Within HSE06 hybrid DFT, monoclinic CsRb3Cd2Pb2 (Pm) is found to have a calculated least direct gap of 0.54 eV, a calculated band gap with spin-orbit coupling of 0.35 eV and a calculated least direct gap with spin-orbit coupling of 0.61 eV.